W6Ni7 (space group R-3m) | PET-OMat-S (machine-learned potential) | unit cell volume (hexagonal axes): 505.9 Å³ | number of formula units Z: 3
TeO2 (space group P42/mnm) | PET-OMat-S (machine-learned potential) | conventional cell volume (Z = 2): 88.65 Å³
cubic Ta₁₁NbCr₄ (space group Pm3̄m) | r2SCAN meta-GGA | cell volume V: 261.9 Å³ | number of atoms in the cell: 16
tetragonal CsRbCl₂F₂ (space group I4mm) | r2SCAN meta-GGA | unit cell volume (12 atoms): 322.8 Å³
tetragonal ScHfRhZn (space group P4mm) | DFT-LDA | unit cell volume: 65.80 Å³ | number of formula units Z: 1
rhombohedral GaAuBi₂ (space group R3m) | r2SCAN-L | cell volume V (hexagonal axes, 12 atoms): 393.3 Å³
InAgAs2 (space group P-1) | PET-MAD-S 1.6 (machine-learned potential) (remark: doubtful: it relaxed to a cell whose proportions differ from the given one's by over 8%) | volume of the unit cell (4 atoms): 91.87 Å³
orthorhombic TiSBr (space group Pmmn) | r2SCAN+rVV10 | unit-cell volume: 130.7 Å³ | number of formula units Z: 2
monoclinic MgSnI₄ (space group P2/c) | r2SCAN+rVV10 | cell volume V (Z = 2): 454.0 Å³
rhombohedral Sn₃Pb₆Si (space group R3m) | vdW-DF2 | volume of the unit cell (hexagonal axes): 1303 Å³ | number of atoms in the cell: 30
rhombohedral GeSb₂Se₄ (space group R3m) | rev-vdW-DF2 | unit-cell volume (hexagonal axes, Z = 3): 546.2 Å³
triclinic MgMn₂GaO₆ (space group P1) | r2SCAN+U | conventional cell volume (Z = 1): 97.80 Å³